Crystal & Symmetry & Case & Method & Remark & Formation energy [eV] \\
\hline
Hg2SnSiAs4 & I-4 & neutral Sn vacancy, Sn-rich & r2SCAN+rVV10 & - & 3.07 \\
Sc$_{2}$TiZnN & P4/mmm, No. 123 & neutral point defect $\mathrm{Ti_{Zn}}$, 30-atom supercell, referenced to the pure elements & BLYP & doubtful: it includes the strain energy of another functional's geometry & 2.05 \\